Compound, Symmetry, Theory, DD-r2SCANH minimum direct gap minus fundamental gap [eV]
chalcopyrite BeGeP₂, -, DD-r2SCANH with spin-orbit coupling, 0.38
MgSnAsP, I212121, DD-r2SCANH with spin-orbit coupling, 0.00